DFT results

* Sr2Eu(PO4)2 (R-3m): DFT-r2SCAN O 2p electron count per atom (filled states) 4.9, occupied O 2p band centre relative to the VBM -7.24 eV